DFT results

compound; space group; method; remark; result
MgPbSnSe₃; P3m1; PET-OMAD-S (machine-learned potential); -; "volume of the conventional unit cell 150.2 Å³; number of formula units Z 1"
Nb₅Si₃B; P6₃/mcm; r²SCAN; -; "volume of the conventional unit cell 265.9 Å³; number of formula units Z 2; volume per atom 14.77 Å³"
HfTiMoPd; P4mm; mBEEF; -; "volume of the conventional unit cell 66.02 Å³; number of atoms in the cell 4; volume per atom 16.51 Å³"
HfWN₂; P6̄; MS2; -; volume of the conventional unit cell (12 atoms) 136.3 Å³
ZrCr₂Se; Cmcm; r²SCAN; "not the ground state; doubtful"; volume of the conventional unit cell (16 atoms) 251.7 Å³
PtCuAl₂; P2₁; PET-MAD-S 1.6 (machine-learned potential); -; "volume of the conventional unit cell (Z = 2) 111.2 Å³; volume per atom 13.90 Å³"
ScRu₃C; Pm3̄m; r²SCAN; -; volume of the conventional unit cell (5 atoms) 66.75 Å³
SrGe₅(P₂Se₆)₃; Pc; r²SCAN+rVV10; -; "volume of the conventional unit cell 1532 Å³; number of atoms in the cell 60; volume per atom 25.53 Å³"
Hf4NbC5; I4/m; SevenNet-l3i5 (machine-learned potential); -; "volume of the conventional unit cell 245.9 Å³; number of formula units Z 2"
Pd₃Si₄; R3̄m; GGA-PBEsol; -; volume of the conventional unit cell (hexagonal axes, 21 atoms) 326.2 Å³
AgCu₂Al₄; R3̄m; r²SCAN; -; "volume of the conventional unit cell (hexagonal axes) 310.5 Å³; number of formula units Z 3"
CaMg₄O₅; R3̄m; HSE06; -; volume of the conventional unit cell (hexagonal axes, Z = 3) 303.9 Å³
Co2B; I4/mcm; PET-OMat-S (machine-learned potential); -; "volume of the conventional unit cell 103.9 Å³; number of formula units Z 4"
CsWH₂F₈; P1̄; r²SCAN+U; -; volume of the conventional unit cell (Z = 1) 199.6 Å³
La3Rh2ZnGa2; Ima2; GGA-PBEsol; -; "volume of the conventional unit cell 710.5 Å³; number of formula units Z 4"
double perovskite tricalcium tungstate; -; r²SCANh; -; "volume of the conventional unit cell (Z = 2) 255.4 Å³; volume per atom 12.77 Å³"
Li17Sr2; R-3m; GGA-PBEsol; -; volume of the conventional unit cell (hexagonal axes, Z = 3) 1373 Å³
Ni₈Ti₇TaO₂₄; R3; r²SCAN; -; volume of the conventional unit cell (hexagonal axes, Z = 3) 1217 Å³
TaTi₂SiC₄; P3m1; r²SCAN+SOC; -; "volume of the conventional unit cell 101.5 Å³; number of atoms in the cell 8"
ScWN3; Pmc21; GGA-PBEsol; -; "volume of the conventional unit cell 117.2 Å³; number of formula units Z 2; volume per atom 11.72 Å³"
NbCu₃; P4/mmm; rSCAN; -; "volume of the conventional unit cell (4 atoms) 52.58 Å³; volume per atom 13.15 Å³"
Au₄MnGa; Cmmm; r²SCAN; -; volume of the conventional unit cell (Z = 2) 201.0 Å³
Hf2Si2TeSe; P4mm; GGA-PBEsol; -; "volume of the conventional unit cell 115.9 Å³; number of formula units Z 1"
Pb₄STe₃; C2/m; r²SCAN; -; "volume of the conventional unit cell 522.3 Å³; number of formula units Z 2"
BiSbSe₃; Pmn2₁; r²SCAN+D4; -; volume of the conventional unit cell (Z = 2) 296.6 Å³
Ba₃HfZr₂O₉; Cmmm; GGA-PBEsol; -; volume of the conventional unit cell (Z = 2) 436.9 Å³
ReWMoO₉; P2/m; MACE-MPA-0 (machine-learned potential); -; "volume of the conventional unit cell 185.8 Å³; number of atoms in the cell 12"
W₃Zn₂CdGa₆; Fmmm; GGA-PBEsol; -; "volume of the conventional unit cell 718.0 Å³; number of atoms in the cell 48"
CsRbAu2Cl2F4; Cm; HSEsol+SOC; -; "volume of the conventional unit cell 516.3 Å³; number of atoms in the cell 20; volume per atom 25.81 Å³"
tetragonal silver mercury iodide; -; r²SCAN; -; "volume of the conventional unit cell 534.5 Å³; number of atoms in the cell 14; volume per atom 38.18 Å³"
Na₄Np₃TcN₈; R3̄m; r²SCAN; -; "volume of the conventional unit cell (hexagonal axes) 659.0 Å³; number of formula units Z 3"
PbSiC2; P3m1; LDA; -; "volume of the conventional unit cell 106.8 Å³; number of formula units Z 2; volume per atom 13.36 Å³"